Task: estimate the r2SCAN+rVV10 with HSE06 band edges result for an In-on-Cd substitution in CdZnSe2 in Cm (under growth conditions most conducive to the defect, on the 2a site at (0, 0, 0)).
Answer: formation energy with Fermi level at valence band top (charge +1) -1.15 eV, formation energy with Fermi level at valence band top (charge 0) 0.68 eV and formation energy with Fermi level at valence band top (charge -1) 3.30 eV

Q: What does DFT-r2SCAN give for Rh3CuTi4 in P4/mmm (remark: without LO-TO splitting)?
A: The top optical phonon is 284 cm⁻¹.

Q: What does DFT-r2SCAN give for Mg4Pd5Bi4 in R3m?
A: The unscreened plasma energy of free electrons is 4.52 eV, the least unscreened plasma energy over polarisations is 3.56 eV, the lowest plasmon is 13.17 eV, the sunlight absorbed by an opaque piece is 45 %, the daylight through a 10 nm film is 37 % and the width of hyperbolic range is 0.00 eV.

Task: estimate the DFT-r2SCAN result for CaLa2Pd4Ge3 in P-4m2.
Answer: nearest neighbours (Pd–Ge) 2.47 Å, nearest neighbours (Ca–Pd) 2.76 Å and nearest neighbours (La–Ge) 3.29 Å